Simulation summary

monoclinic ZrO2(11-1) on InTaO4(11-1)
functional: r²SCAN+rVV10
work of separation W_sep: 2.09 J/m2
shortest nearest-neighbour distance across the interface: 1.97 Å
potential step due to the interface dipole: -0.123 eV

La2Cu2O2SeS (P4mm)
functional: r2SCAN meta-GGA
conduction-band Fröhlich electron–phonon coupling constant: 1.61
Eb (electron polaron): 63 meV
electron polaron effective mass: 0.88 m_0
Frohlich coupling strength for holes: 1.97
binding energy of the hole polaron: 77 meV
polaron-renormalised hole mass: 1.5 m_0

Mg3MoN4 (Pmn2_1, #31)
functional: Boltzmann equation in r²SCAN
proportion of κL due to wave-like phonon tunnelling at 300 K (Boltzmann equation, r2SCAN): 0.69 %
κL,max/κL,min at 300 K (r2SCAN, BTE): 1.28
r2SCAN BTE phonon thermal conductivity κph in the direction of poorest heat conduction at 300 K: 33.60 W/(m·K)
average frequency-normalised phonon linewidth at 300 K (Boltzmann transport, r2SCAN): 0.66 %
mean phonon thermal conductivity at 300 K calculated with the r2SCAN functional: 39.18 W/(m·K)

LiBi4Sb3O14 (C2/c)
functional: r2SCAN meta-GGA
remark: doubtful
directionally averaged hole effective mass (harmonic mean): 3.912 m_0

NiPt3 (Pmmm, #47)
functional: r2SCAN meta-GGA
size of the spin moment per nickel atom with spin-orbit interaction included: 0.99 μ_B
size of the spin moment per platinum atom with spin-orbit interaction included: 0.33 μ_B
total spin moment (SOC included): 1.88 μB per formula unit

SrGeSeO6 (P-31c)
functional: r2SCAN meta-GGA
elastic tensor component C11: 280 GPa
elastic tensor component C12: 111 GPa
elastic tensor component C13: 57.7 GPa
elastic tensor component C33: 150 GPa
elastic tensor component C44: 48.5 GPa
elastic tensor component C15: 23.4 GPa

Sr3RhBi (C2/m, #12)
functional: HSE06 hybrid DFT
calculated band-gap energy: 0.00 eV

Ni2Si(001) on TeO2(100)
functional: r²SCAN+rVV10
shortest nearest-neighbour distance across the interface: 1.59 Å
potential step due to the interface dipole: 0.426 eV

Ag9Cu (C2/m), -1% uniaxial strain along [001]
functional: GGA-PBEsol
mean atomic volume: 16.1 Å³ per atom

Pt5B2 (P-1, #2), neutral interstitial Pt (Pt_i), 28-atom supercell, B-rich conditions
functional: GGA-PBEsol
defect formation enthalpy ΔHf: 1.89 eV

Cs2ScI5 (P4/mmm, #123), under uniaxial strain of +0.75% in the [001] direction
functional: HSE06 hybrid DFT
calculated band-gap energy: 3.07 eV

Fe11O12 (P-1, #2)
functional: r²SCAN+U
frequency of the softest optical mode at the Brillouin-zone center: 116 1/cm

AuNCO (Pm, #6)
functional: HSE06 hybrid DFT
calculated direct band gap: 1.420 eV
median of the energy distribution of optical transitions: 4.631 eV

BiNF3 (C2/c, #15)
functional: r²SCAN+rVV10
mean phonon frequency ⟨ω⟩ for Bi atoms: 105 1/cm
mean phonon frequency ⟨ω⟩ for N atoms: 483 1/cm
mean phonon frequency ⟨ω⟩ for F atoms: 264 1/cm

Ni8Zn2As (Immm, #71)
functional: r2SCAN meta-GGA
n(Ni 3d) per atom summed over filled states: 8.9
centre of gravity of the occupied Ni 3d states with respect to the Fermi energy: -1.74 eV
n(Zn 3d) per atom summed over filled states: 10
centre of gravity of the occupied Zn 3d states with respect to the Fermi energy: -7.18 eV
n(As 4s) per atom summed over filled states: 1.6
centre of gravity of the occupied As 4s states with respect to the Fermi energy: -12.77 eV

YZn2 (Imma), (010) surface
functional: r2SCAN meta-GGA
surface energy γ: 1.35 J/m2